Computed values

- ordered Ba0.5Ca0.5O in No. 51: PBEsol cell volume 137.1 Å³, number of atoms in the cell 8, volume per atom 17.13 Å³
- Hf4Cr in I4/m: HSE06 unit cell volume 205.5 Å³, number of formula units Z 2
- Y4Li4Ba in No. 139: HSE06 unit cell volume (18 atoms) 565.9 Å³
- WTiPd4 in P4/mmm: PET-OMAD-S (machine-learned potential) cell volume V (6 atoms) 88.90 Å³
- In3NaS4 in No. 97: r2SCAN+rVV10 unit cell volume (Z = 2) 375.4 Å³
- BiCd2PO6 in No. 36: PBEsol volume of the unit cell (Z = 4) 534.7 Å³, volume per atom 13.37 Å³
- PtSr2O4 in No. 65: HSE06 unit cell volume (14 atoms) 234.4 Å³, volume per atom 16.74 Å³
- Sn3ZrO8 in No. 8: PBEsol cell volume 344.2 Å³, number of atoms in the cell 24
- bismuth tellurobromide in No. 156: r2SCAN+rVV10 volume of the conventional unit cell (Z = 1) 105.2 Å³, volume per atom 35.07 Å³
- Co2P5O16 in No. 13: r2SCAN+U volume of the unit cell (46 atoms) 581.0 Å³
- GaKFr2Cl6 in No. 225: PBEsol cell volume V (40 atoms) 1217 Å³
- PbSiC2 in P-4m2: LDA volume of the unit cell (4 atoms) 54.53 Å³